{"compound": "Na2Cr3As3", "space_group": "Pm, #6", "method": "r2SCAN", "unit cell volume [Å³]": 327.0, "number of formula units Z": 2, "volume per atom [Å³]": 20.44}
{"compound": "KBaMnUO6", "space_group": "P4/nmm, #129", "method": "r2SCAN", "conventional cell volume (Z = 2) [Å³]": 285.2}
{"compound": "AlSb", "method": "PBEsol+D3(BJ)-ATM", "unit cell volume [Å³]": 227.0, "number of formula units Z": 4}
{"compound": "Mn16TeO31", "space_group": "Cm, #8", "method": "r2SCAN+U", "unit cell volume [Å³]": 963.8, "number of formula units Z": 2}
{"compound": "HfNiGe", "space_group": "P4/nmm, #129", "method": "PBE", "cell volume V [Å³]": 94.16, "number of formula units Z": 2, "volume per atom [Å³]": 15.69}
{"compound": "LuFe4P2", "space_group": "P4_2/mnm, #136", "method": "r2SCAN", "cell volume V [Å³]": 188.7, "number of formula units Z": 2}
{"compound": "MgRuNiAl", "space_group": "F-43m, #216", "method": "r2SCAN", "conventional cell volume [Å³]": 210.7, "number of formula units Z": 4}
{"compound": "HfTi6Sn4", "space_group": "R-3m", "method": "PBEsol", "volume of the unit cell (hexagonal axes) [Å³]": 614.3, "number of formula units Z": 3}
{"compound": "Ba3CaPd2O6", "space_group": "C2, #5", "method": "MACE-MPA-0 (machine-learned potential)", "cell volume [Å³]": 410.3, "number of formula units Z": 2}
{"compound": "Si3C2Ge", "space_group": "Cmc2_1, #36", "method": "PET-MAD-S 1.6 (machine-learned potential)", "unit cell volume [Å³]": 314.7, "number of formula units Z": 4}
{"compound": "Si2O3NH", "space_group": "I-42d, #122", "method": "r2SCAN+rVV10", "cell volume [Å³]": 931.8, "number of formula units Z": 8, "volume per atom [Å³]": 16.64}
{"compound": "ScIn2Ga2N5", "space_group": "Immm, #71", "method": "PBEsol", "volume of the unit cell [Å³]": 221.9, "number of formula units Z": 2}
{"compound": "YSi2TaO8", "space_group": "I-4m2, #119", "method": "PBEsol", "cell volume [Å³]": 263.6, "number of atoms in the cell": 24, "volume per atom [Å³]": 10.98}
{"compound": "L12 Ni3Fe", "space_group": "Pm-3m, #221", "method": "SevenNet-0 (machine-learned potential)", "volume of the unit cell [Å³]": 44.16, "number of atoms in the cell": 4}
{"compound": "Hf3Zr3PdSb2", "space_group": "P-62m, #189", "method": "r2SCAN", "volume of the unit cell [Å³]": 194.0, "number of formula units Z": 1, "volume per atom [Å³]": 21.55}
{"compound": "Cd3Sn2MgO6", "space_group": "P4mm, #99", "method": "LDA+U", "volume of the unit cell [Å³]": 182.3, "number of atoms in the cell": 12, "volume per atom [Å³]": 15.19}
{"compound": "SmMoO4Cl", "space_group": "C2/m, #12", "method": "r2SCAN", "volume of the unit cell (28 atoms) [Å³]": 507.4}
{"compound": "HgZnS2", "space_group": "R3m, #160", "method": "PET-OMAD-S (machine-learned potential)", "unit cell volume (hexagonal axes) [Å³]": 265.2, "number of formula units Z": 3, "volume per atom [Å³]": 22.10}
{"compound": "LiCaAlF6", "space_group": "P312, #149", "method": "PBE", "unit cell volume (Z = 1) [Å³]": 109.5, "volume per atom [Å³]": 12.16}
{"compound": "Cs2LaPuS4", "space_group": "P2/m, #10", "method": "r2SCAN+rVV10", "volume of the unit cell (Z = 1) [Å³]": 250.1, "volume per atom [Å³]": 31.26}
{"compound": "BaTi2Ir2", "space_group": "I4/mmm, #139", "method": "PET-OMat-S (machine-learned potential)", "volume of the unit cell (10 atoms) [Å³]": 218.4}
{"compound": "RbCrI3", "space_group": "C2/m, #12", "method": "PBEsol", "volume of the unit cell [Å³]": 721.1, "number of formula units Z": 4}
{"compound": "Y4AsSb2Se", "space_group": "P2/m, #10", "method": "r2SCAN+SOC", "conventional cell volume (8 atoms) [Å³]": 216.2}
{"compound": "Sc2ZnAl", "space_group": "Fm-3m, #225", "method": "r2SCAN+rVV10", "unit cell volume [Å³]": 300.5, "number of formula units Z": 4, "volume per atom [Å³]": 18.78}
{"compound": "GaSbSe3", "space_group": "R3m, #160", "method": "r2SCAN+rVV10", "cell volume (hexagonal axes) [Å³]": 396.0, "number of atoms in the cell": 15, "volume per atom [Å³]": 26.40}
{"compound": "RbMgAs", "space_group": "P4/nmm, #129", "method": "r2SCAN", "volume of the unit cell [Å³]": 171.9, "number of formula units Z": 2}
{"compound": "kesterite-type Cu2ZnGeSe4", "method": "AM05", "conventional cell volume (16 atoms) [Å³]": 345.0, "volume per atom [Å³]": 21.56}
{"compound": "Fe3AlO6", "space_group": "R3m", "method": "r2SCAN", "cell volume V (hexagonal axes) [Å³]": 1236, "number of atoms in the cell": 120}
{"compound": "Hf5Cd3", "space_group": "P4/mmm", "method": "N12", "unit-cell volume (Z = 1) [Å³]": 168.1}
{"compound": "Hf2ZrWN4", "space_group": "Pmm2, #25", "method": "r2SCAN", "unit cell volume (8 atoms) [Å³]": 89.96}
{"compound": "MnB4", "space_group": "Pnnm", "method": "PBE", "conventional cell volume [Å³]": 72.50, "number of formula units Z": 2}
{"compound": "AgCu15Mo8O32", "space_group": "C2, #5", "method": "r2SCANh", "unit cell volume [Å³]": 1546, "number of atoms in the cell": 112}